Calculated properties

compound & functional & remark & result & measured \\
\hline
Fd-3m C(110) on F-43m BeSe(110) & r2SCAN+rVV10 with HSE06 band edges & - & ΔE_c (C relative to BeSe) 2.13 eV & - \\
I-42d ZnSnAs2(100) on I-42d CdSnAs2(100), fit 2 & r2SCAN+rVV10 with HSE06 band edges & not checked against measurements & ΔE_c (ZnSnAs2 relative to CdSnAs2) 0.45 eV & - \\
cubic C (110)/B6P (10-11) junction & r2SCAN+rVV10 with HSE06 band edges & - & ΔE_c (C relative to B6P) 2.74 eV & - \\
ZnTe (110)/cubic CdSe (110) junction & r2SCAN+rVV10 with HSE06 band edges & this method missed its lab check & ΔE_c (ZnTe relative to CdSe) 1.47 eV & the interface of ZnTe with CdSe: conduction band offset = 1.35 eV (ZnTe's edge is the higher, film) \\
BiCuS2 (001)/Sr2NI (10-14) junction & r2SCAN+rVV10 with HSE06 band edges & - & ΔE_c (BiCuS2 relative to Sr2NI) -1.64 eV & - \\
GaAs (110)/AlAs (110) junction & r2SCAN+rVV10 with dielectric-dependent hybrid r2SCAN band edges & this method missed its lab check & ΔE_c (GaAs relative to AlAs) -0.21 eV & the interface of GaAs with AlAs: conduction band offset = 0.29 eV (AlAs's edge is the higher, 300 K) \\
Pn-3m Cu2O(110) on I-42m Cu2CdSnTe4(001) & r2SCAN+rVV10 with HSE06 band edges & - & ΔE_c (Cu2O relative to Cu2CdSnTe4) 1.22 eV & - \\
CuGaTe2 (110)/CuInSe2 (110) junction & r2SCAN+rVV10 with HSE06 band edges & this method missed its lab check & ΔE_c (CuGaTe2 relative to CuInSe2) 0.96 eV & - \\
Ge (110)/CuInSe2 (110) junction & r2SCAN+rVV10 & this method missed its lab check & ΔE_c (Ge relative to CuInSe2) 0.76 eV & the interface of Ge with CuInSe2: conduction band offset = 0.25 eV (in size, amorphous Ge on fractured CuInSe2, staggered gaps, photoemission) \\